Calculated properties

## Ga4TeSeS2 (Pm), sheet, 3 layers
PET-OMat-S+D3(BJ) (machine-learned potential) results
cleavage energy: 0.28 J/m2

## monoclinic ZrTeS₄ (P2/m), 2D form, 3L
rVV10 results
cleavage energy: 0.38 J/m2

## monoclinic TiSn₂TaS₈ (P2/m), 2D form, 2L
r2SCAN+D3(BJ) results
cleavage energy: 0.35 J/m2

## monoclinic ordered MoSSe₀.₅Te₀.₅ (C2/m), 2D form, 2L
HSE06+D3 results
cleavage energy: 0.36 J/m2